Calculated properties

Crystal & Case & Theory & Zero phonon line (electron capture at charge -1) [eV] & Relaxation energy (electron capture at charge -1) [eV] & Mean phonon energy (electron capture at charge -1) [meV] & Lower bound on the Huang Rhys factor (electron capture at charge -1) \\
\hline
NiAs-type BaO & O self-interstitial (O$_\text{i}$) & r2SCAN with HSE06 band edges & 2.21 & 1.44 & 47 & 30.6 \\